We ran LDA on AuAgSn4 intermetallic (C2/m, No. 12) and found that its density of states within about 0.4 eV of the Fermi level is 0.441 states/eV per atom.
When SrH2SnO2BrCl (Cm) is calculated with PBEsol, the elastic Debye temperature is 229.2 K.
We ran r2SCAN on Al3NiPdPtZr3 (P-6, No. 174) and found that its calculated band gap is 0.00 eV.
We ran r2SCAN on WNiRhPt intermetallic (I-4m2, No. 119) and found that its elastic constant (C11) is 406 GPa, its elastic constant (C12) is 250 GPa, its elastic constant (C13) is 236 GPa, its elastic constant (C33) is 453 GPa, its elastic constant (C44) is 164 GPa and its elastic constant (C66) is 210 GPa.
We ran r2SCAN+rVV10 on C15H15Hf (P6_3/m, No. 176) and found that its field gradient Vzz (Hf) is 0.00 ×10²¹ V/m².
When Li6S2Se (I4/mmm, No. 139) (biaxially strained by +1.5% in the (001) plane) is calculated with MN12-SX, the calculated band gap is 3.96 eV.
When IrCo2Ni2Al5 intermetallic (R3m, No. 160) is calculated with PET-OMat-S (machine-learned potential), the bulk modulus is 170 GPa.
When MgNiSnO4 (Imma) (at 300 K) is calculated with r2SCAN+U, the lattice thermal conductivity within one 100 nm grain (a) is 9.1 W/(m K), the lattice thermal conductivity within one 100 nm grain (b) is 13 W/(m K) and the lattice thermal conductivity within one 100 nm grain (c) is 9.0 W/(m K).
When CaO2 (C2/c) is calculated with LDA, the volume is 12.0 Å³ per atom.
Experimentally, Ag3PO4 (P-43n) has a = 6.01 Å (H2_1, diffraction). We ran PBEsol on body-centered cubic silver orthophosphate and found that its lattice constant a is 5.977 Å.
When TaNiCo4 intermetallic (F-43m, No. 216) is calculated with MACE-MPA-0 (machine-learned potential), the lowest optical phonon at the zone centre (negative if imaginary) is 83.75 cm⁻¹.
We ran PBEsol on BrClI2K2Mg (Immm, No. 71) and found that its lowest optical phonon at the zone centre (negative if imaginary) is 36.46 cm⁻¹, its mean electronic relative permittivity is 3.254 and its long-wavelength refractive index (mean over directions) is 1.804.
When AlC3Cl5NS2 (P-1, No. 2) is calculated with r2SCAN+rVV10, the quadrupole coupling size (N) is 4.27 MHz and the highest NQR line (N) is 3.26 MHz.
We ran r2SCAN+rVV10 on arsenic-tellurium-selenium-sulfur glass (19 at.% As, 13 at.% Te, 37 at.% Se and 31 at.% S) (remark: a learned potential made the glass; this method failed its lab check; its conductivities tend to be low) and found that its Allen-Feldman thermal conductivity (600 K) is 0.141 W/(m K).
When NbWIr2 intermetallic (Pmmm, No. 47) is calculated with r2SCAN, the field gradient Vzz (Nb) is 2.36 ×10²¹ V/m², the field gradient's asymmetry (Nb) is 0.73, the quadrupole coupling size (Nb) is 18.3 MHz, the highest NQR line (Nb) is 2.91 MHz, the field gradient Vzz (W) is -4.90 ×10²¹ V/m² and the field gradient's asymmetry (W) is 0.59.
When BiMgO2F (P4mm) (at 300 K) is calculated with r2SCAN+rVV10, the frequency below which heat is carried (50%) is 41 cm-1 and the frequency below which heat is carried (90%) is 302 cm-1.